First-principles data

tetragonal LaYInGa (space group P4mm, No. 99) was studied in PBEsol, where its N(E) within ~0.2 eV of EF equals 0.617 states/eV per atom, its average Fermi velocity equals 3.600 10⁵ m/s, its shear modulus (VRH average) equals 28.13 GPa, its Young's modulus (Voigt–Reuss–Hill average) equals 73.26 GPa, its elastic tensor component C11 equals 78.17 GPa and its elastic tensor component C12 equals 51.32 GPa. tetragonal TiNbSn2As2 (space group P4mm, No. 99) was studied in rev-vdW-DF2, where its N(E) within ~0.2 eV of EF equals 0.346 states/eV per atom. hexagonal Hf3ZrC4 (space group P-6m2, No. 187) was studied in HSE12+SOC, where its N(E) within ~0.2 eV of EF equals 0.138 states/eV per atom. tetragonal HfTaGa (space group P4/nmm, No. 129) was studied in TM, where its N(E) within ~0.2 eV of EF equals 0.733 states/eV per atom. Within PBEsol+SOC, rhombohedral TiNbC2 (space group R3m, No. 160) is found to have a N(E) within ~0.2 eV of EF of 0.477 states/eV per atom and an average Fermi velocity of 3.218 10⁵ m/s. Within PBEsol, monoclinic Ti3Cu7 (space group C2/m, No. 12) (keeping the Ti3Al7 lattice) is found to have a N(E) within ~0.2 eV of EF of 1.056 states/eV per atom, a spin polarisation near the Fermi level of 18.90 % and a max. atomic spin moment ms of 0.754 Bohr magnetons. Within AM05, tetragonal Pt2CuZn (space group P4/mmm, No. 123) is found to have a N(E) within ~0.2 eV of EF of 0.493 states/eV per atom and an average Fermi velocity of 5.453 10⁵ m/s. Within vdW-DF, rhombohedral BaCuZnAl (space group R3m, No. 160) is found to have a N(E) within ~0.2 eV of EF of 0.591 states/eV per atom and an average Fermi velocity of 4.722 10⁵ m/s. Within vdW-DF2, rhombohedral Cu2CrCl6 (space group R3, No. 146) is found to have a N(E) within ~0.2 eV of EF of 0.878 states/eV per atom, a spin polarisation near the Fermi level of 84.15 % and a max. atomic spin moment ms of 2.764 Bohr magnetons. 1T-NbTe2 (space group P-3m1) (at 2 GPa) was studied in r²SCAN+D3(BJ), where its N(E) within ~0.2 eV of EF equals 0.616 states/eV per atom and its average Fermi velocity equals 4.691 10⁵ m/s. Within PBEsol, TiPt2Al (space group Fm-3m) is found to have a N(E) within ~0.2 eV of EF of 0.843 states/eV per atom and an average Fermi velocity of 3.925 10⁵ m/s. tetragonal Ta4Pt5Pd (space group P4/mmm, No. 123) (+4.5% uniaxial deformation along [100], cell otherwise fixed) was studied in r2SCAN, where its N(E) within ~0.2 eV of EF equals 0.691 states/eV per atom and its uniaxial stress σ (positive in tension) equals 13.92 GPa.